First-principles data

With DFT-HSE06, we obtain for a Mo atom occupying an Al site (Mo_Al) in Al0.5N0.5 glass (remark: this method missed its lab check in oxides; a learned potential made the glass) a standard deviation over sites of the vertical charge transition level above the VBM, charge +3 to +2 of 0.23 eV, a standard deviation over sites of the vertical charge transition level above the VBM, charge +2 to +1 of 0.17 eV, a standard deviation over sites of the vertical charge transition level above the VBM, charge +1 to +2 of 0.29 eV, a standard deviation over sites of the vertical charge transition level above the VBM, charge +1 to 0 of 0.56 eV, a standard deviation over sites of the vertical charge transition level above the VBM, charge 0 to +1 of 0.34 eV and a standard deviation over sites of the vertical charge transition level above the VBM, charge -1 to 0 of 0.24 eV.